Calculated properties

Compound	Symmetry	Case	Theory	Remark	Result
triclinic CoBO$_{3}$	P$\bar{1}$, no. 2	-	r2SCAN+U	-	bulk over shear modulus 2.37; longitudinal sound speed 5.72 km/s; transverse sound speed 2.97 km/s; mean sound speed 3.33 km/s; Debye temperature 435 K; minimum lattice thermal conductivity 1.3 W/(m K)
tetragonal CdZn$_{2}$STe$_{2}$ (100) surface	I$\bar{4}$m2, no. 119	8.4 Å film	r2SCAN+D3(BJ)-ATM	-	surface electron affinity 3.7 eV
monoclinic C$_{4}$H$_{4}$BrN$_{2}$NaO$_{3}$	C2/c, no. 15	-	r2SCAN+rVV10	-	formation energy -0.8 eV per atom
cubic MgYNiCu (110) surface	F$\bar{4}$3m, no. 216	6.9 Å film	HSE06	-	work function 3.2 eV
orthorhombic ZnGaON	Pmc2$_{1}$, no. 26	-	r2SCAN	without LO-TO splitting	highest zone-center phonon frequency 686 cm⁻¹
tetragonal La$_{3}$Ru$_{2}$Pd	P4/mmm, no. 123	-	r2SCAN	-	field gradient Vzz (Ru) 1.36 ×10²¹ V/m²; field gradient's asymmetry (Ru) 0.00; quadrupole coupling size (Ru) 15.1 MHz; highest NQR line (Ru) 4.52 MHz; field gradient Vzz (Pd) 0.34 ×10²¹ V/m²; field gradient's asymmetry (Pd) 0.00
tetragonal ZnNiFeF$_{6}$	P4$_{2}$nm, no. 102	-	r2SCAN+U	-	electron density of states mass 0.31 m_e; effective density of conduction states at 300 K 4.3e+18 per cm³; distance to the next conduction band of its spin 0.37 eV; distance to the conduction bottom of the other spin 0.16 eV; hole mass 20 m_e; hole density of states mass 9.3 m_e
MnPd3Sb	P4/mmm	-	r2SCAN	-	nearest neighbours (Mn–Pd) 2.75 Å; nearest neighbours (Pd–Sb) 2.76 Å; nearest neighbours (Pd–Pd) 2.79 Å
orthorhombic PdAu$_{3}$In	Cmcm, no. 63	-	r2SCAN	-	unscreened plasma energy of free electrons 6.77 eV; least unscreened plasma energy over polarisations 5.60 eV; plasmonic quality −ε1/ε2 at 633 nm 1.1; sunlight absorbed by an opaque piece 29 %; daylight through a 10 nm film 38 %; width of hyperbolic range 0.00 eV
tetragonal Y$_{2}$Rh$_{5}$B$_{2}$Sb	P4/mbm, no. 127	-	r2SCAN	-	field gradient Vzz (Sb) 10.3 ×10²¹ V/m²; field gradient's asymmetry (Sb) 0.00; quadrupole coupling size (Sb) 135 MHz; highest NQR line (Sb) 40.6 MHz
tetragonal LaRuGe	P4/nmm, no. 129	-	r2SCAN	-	field gradient Vzz (La) -3.77 ×10²¹ V/m²; field gradient's asymmetry (La) 0.00; quadrupole coupling size (La) 18.8 MHz; highest NQR line (La) 4.03 MHz; field gradient Vzz (Ru) 2.18 ×10²¹ V/m²; field gradient's asymmetry (Ru) 0.00
orthorhombic BaBiSe$_{3}$	P2$_{1}$2$_{1}$2$_{1}$, no. 19	-	r2SCAN+rVV10	-	gap slope with pressure -61.6 meV/GPa; computed gap slope with log volume 2.01 eV; hydrostatic bulk modulus 32.6 GPa
tetragonal Nb$_{3}$Cu$_{2}$	I4/mmm, no. 139	-	HSE06	-	density of states within about 0.2 eV of the Fermi level 0.481 states/eV per atom
SrBeF4	P21/c	holes	HSE06 + spin-orbit coupling	The holes are so heavy that they may hop rather than move in bands, which the calculation assumes	highest power factor over relaxation time (300 K) 9.7 ×10¹⁰ W/(m K² s); highest power factor over relaxation time (600 K) 11 ×10¹⁰ W/(m K² s); highest power factor over relaxation time (900 K) 10 ×10¹⁰ W/(m K² s)
triclinic CoInF$_{6}$	P$\bar{1}$, no. 2	-	r2SCAN+U	-	bulk modulus 29 GPa
tetragonal SrMg$_{6}$Al$_{2}$	P4/mmm, no. 123	-	OFR2	-	volume 24 Å³ per atom